DFT results

Formula & Space group & Method & Density [g/cm³] & Mean distance to the nearest neighbour [Å] & Lattice constant a [Å] & Lattice constant b [Å] & Lattice constant c [Å] & Mean distance from the In site to its 4 nearest neighbours [Å] \\
\hline
InO & Immm & r2SCAN & 5.934 & 2.198 & 3.921 & 3.925 & 9.514 & 2.199 \\